First-principles data

Within r2SCAN+rVV10 with HSE06 band edges, the Cu(001)/YVO<sub>4</sub>(110) interface is found to have an n-type barrier height of 0.348 eV.
the Lu/Ga<sub>2</sub>AsSb(001) contact was studied in r2SCAN with HSE06 band edges (remark: this method failed a lab check: a barrier's change between two contacts on one III–V crystal; this method failed a lab check: a barrier's change between two nitrides or other such compounds on Si or Ge), where its n-type barrier height equals -0.26 eV and its p-type barrier height equals 0.67 eV.
Within r2SCAN+rVV10 with HSE06 band edges, YSi<sub>2</sub>(001) (I4<sub>1</sub>/amd)/ZnGeP<sub>2</sub>(110) (I-42d), coincidence cell 2 (remark: this method failed a lab check: a barrier's change between two metals on one substrate) is found to have an n-type barrier height of 0.997 eV and a p-type barrier height of 0.871 eV.
Within r2SCAN+rVV10 with HSE06 band edges, the Ag(001)/PbO(001) interface is found to have an n-type barrier height of 0.678 eV. As measured, Ag on PbO has a Schottky barrier for electrons of 0.95 eV (300 K, n-type).
monolayer WSSe (Se side down) on Pb(100) was studied in r2SCAN+rVV10 with HSE06 band edges (remark: this method failed a lab check: a barrier's change between two contacts, against spectra), where its n-type barrier height equals 0.766 eV and its p-type barrier height equals 1.16 eV.
BaNbO<sub>3</sub>(100) (Pm-3m)/CdS(10-10) (P6<sub>3</sub>mc) was studied in r2SCAN+rVV10 with HSE06 band edges (remark: this method failed a lab check: a barrier's change between two metals on one substrate), where its n-type barrier height equals 0.184 eV and its p-type barrier height equals 2.01 eV.
the Ti<sub>2</sub>AlN/SiGe(001) contact was studied in r2SCAN with HSE06 band edges (remark: this method failed its lab check), where its n-type barrier height equals 0.61 eV and its p-type barrier height equals 0.43 eV.
Within r2SCAN with HSE06 band edges, Zr3Si2 on Si(001), with segregated W (remark: this method failed its lab check) is found to have an n-type barrier height of 0.17 eV and a p-type barrier height of 0.95 eV.
Within r2SCAN+rVV10 with HSE06 band edges, Ag<sub>2</sub>F(01-11) (P-3m1)/HfSiO<sub>4</sub>(100) (I4<sub>1</sub>/amd) (remark: this method failed a lab check: a barrier's change between two metals on one substrate) is found to have an n-type barrier height of 3.60 eV and a p-type barrier height of 3.69 eV.
the PdH/ZnO(0001) contact was studied in r2SCAN with HSE06 band edges (remark: this method failed its lab check), where its n-type barrier height equals -0.06 eV and its p-type barrier height equals 2.55 eV.
PtSe<sub>2</sub>(0001) (P-3m1)/As<sub>2</sub>S<sub>3</sub>(010) (P2<sub>1</sub>/c) was studied in r2SCAN+rVV10 with HSE06 band edges (remark: this method failed a lab check: a barrier's change between two metals on one substrate), where its n-type barrier height equals 1.34 eV and its p-type barrier height equals 1.37 eV.
Pmn21 WTe2(001) on P-1 HfZrO4(110) [baddeleyite (110)] was studied in r2SCAN+rVV10 with HSE06 band edges (remark: this method failed a lab check: a barrier's change between two metals on one substrate), where its n-type barrier height equals 3.27 eV and its p-type barrier height equals 2.09 eV.
Within r2SCAN+rVV10 with HSE06 band edges, PtCoO<sub>2</sub>(0001) (R-3m)/GaP(111)B (F-43m) (remark: this method failed a lab check: a barrier's change between two metals on one substrate) is found to have an n-type barrier height of 1.27 eV and a p-type barrier height of 0.945 eV.
the Rh<sub>2</sub>Si/ZnS(110) contact was studied in r2SCAN with HSE06 band edges (remark: this method failed a lab check: a barrier's change between two contacts on one III–V crystal; this method failed a lab check: a barrier's change between two nitrides or other such compounds on Si or Ge), where its n-type barrier height equals 1.35 eV and its p-type barrier height equals 2.00 eV.
SrSn(111) (Cmcm)/SrAl<sub>4</sub>O<sub>7</sub>(110) (C2/c) was studied in r2SCAN+rVV10 with HSE06 band edges (remark: this method failed a lab check: a barrier's change between two metals on one substrate), where its n-type barrier height equals 1.39 eV and its p-type barrier height equals 4.20 eV.
the NbRh/AlGaN<sub>2</sub>(10-10) contact was studied in r2SCAN with HSE06 band edges (remark: this method failed its lab check), where its n-type barrier height equals 1.70 eV and its p-type barrier height equals 2.49 eV.